Calculated properties

| Compound | Space group | Method | Result |
|---|---|---|---|
| hexagonal MoS$_{2}$ | P$\bar{6}$m2 | r2SCAN+rVV10 | mean atoms-in-molecules (AIM) charge on Mo 1.31 e; mean atoms-in-molecules (AIM) charge on S -0.66 e |
| tetragonal MnRu$_{2}$Zn | P4/mmm | r²SCAN | mean atoms-in-molecules (AIM) charge on Mn 0.73 e; mean atoms-in-molecules (AIM) charge on Ru -0.50 e; mean atoms-in-molecules (AIM) charge on Zn 0.27 e |
| orthorhombic AgGa(SeO$_{3}$)$_{2}$ | Pnma | r²SCAN | mean atoms-in-molecules (AIM) charge on Ag 0.74 e; mean atoms-in-molecules (AIM) charge on Ga 2.08 e; mean atoms-in-molecules (AIM) charge on Se 2.07 e; mean atoms-in-molecules (AIM) charge on O -1.16 e |
| tetragonal CaIn$_{2}$Bi | I$\bar{4}$m2 | r2SCAN+rVV10 | mean atoms-in-molecules (AIM) charge on Ca 1.33 e; mean atoms-in-molecules (AIM) charge on In -0.26 e; mean atoms-in-molecules (AIM) charge on Bi -0.80 e |
| monoclinic AuTe2F | Cm | r2SCAN+rVV10 | mean atoms-in-molecules (AIM) charge on Au -0.17 e; mean atoms-in-molecules (AIM) charge on Te 0.46 e; mean atoms-in-molecules (AIM) charge on F -0.75 e |
| Sc4FeSb | C2/c | r²SCAN | mean atoms-in-molecules (AIM) charge on Sc 1.17 e; mean atoms-in-molecules (AIM) charge on Fe -2.47 e; mean atoms-in-molecules (AIM) charge on Sb -2.21 e |
| tetragonal YbGa$_{2}$Al$_{2}$ | I4/mmm | r²SCAN | mean atoms-in-molecules (AIM) charge on Yb 1.37 e; mean atoms-in-molecules (AIM) charge on Ga -1.90 e; mean atoms-in-molecules (AIM) charge on Al 1.22 e |
| Zr6AlSn | P-6m2 | r²SCAN | mean atoms-in-molecules (AIM) charge on Zr 0.46 e; mean atoms-in-molecules (AIM) charge on Al -1.09 e; mean atoms-in-molecules (AIM) charge on Sn -1.66 e |